1. BiAlBr6 (P-1): r2SCAN+rVV10 density 4.57 g/cm³, energy above competing phases 1 meV/atom, cohesive energy 2.93 eV/atom